* Cs2WBr2F4 [I4/mmm, No. 139]: r2SCAN+U+rVV10 energy separation to the next valence band of the same spin 0.00 eV
* C24H30Fe4O14 [P-1, No. 2]: r2SCAN+rVV10 energy separation to the next valence band of the same spin 0.95 eV
* orthorhombic OsF6: r2SCAN+rVV10 energy separation to the next valence band of the same spin 0.00 eV
* pyrochlore Cd2Ru2O7: r2SCAN meta-GGA energy separation to the next valence band of the same spin 0.00 eV
* chromium vanadium selenide Cr2VSe4 [C2/m, No. 12]: r2SCAN meta-GGA energy separation to the next valence band of the same spin 0.33 eV
* sodium lithium cerium bromide Na2LiCeBr6 [P21/c, No. 14]: r2SCAN+U energy separation to the next valence band of the same spin 0.00 eV, energy separation between the spin-up and spin-down valence-band maxima 1.34 eV
* rhodium fluoride RhF4 [Cmmm, No. 65]: r2SCAN+rVV10 energy separation to the next valence band of the same spin 0.32 eV
* RbAgFe2Br8 [P-3]: r2SCAN+U+rVV10 energy separation to the next valence band of the same spin 0.00 eV
* Ba2CrO4 [P21/m]: r2SCAN+U energy separation to the next valence band of the same spin 0.15 eV
* Tl2ReI2Cl4 [C2/m, No. 12]: r2SCAN+rVV10 energy separation to the next valence band of the same spin 0.00 eV
* nickel gold fluoride NiAuF5 [C2/c, No. 15]: r2SCAN+U energy separation to the next valence band of the same spin 0.13 eV
* lanthanum iron nitride LaFeN3 [C2/m, No. 12]: r2SCAN meta-GGA energy separation to the next valence band of the same spin 0.05 eV